Calculated properties

At the r2SCAN+U level, Ba5Mo2O10 [Cc, no. 9] shows a modulus of elasticity in shear of 29.9 GPa, a modulus of elasticity of 79.5 GPa, a Poisson ratio of 0.33, a mass density of 6.04 g/cm³, a bulk modulus B of 74.8 GPa and an A^U of 0.32.
At the r2SCAN+rVV10 level, Ag(O2)F [Cmcm, no. 63] shows a modulus of elasticity in shear of 8.7 GPa, a modulus of elasticity of 22.4 GPa, a Poisson ratio of 0.28, a mass density of 5.09 g/cm³, a bulk modulus B of 15.2 GPa and an A^U of 5.3.
According to HSE06, C7H5CaNO5 [P2_1/c, no. 14] has a calculated minimum direct band gap of 5.12 eV and a calculated fundamental gap including spin–orbit effects of 5.12 eV.
At the r2SCAN level, Ca3Pd4Si2 [C2/m] shows a calculated bandgap energy of 0.0 eV.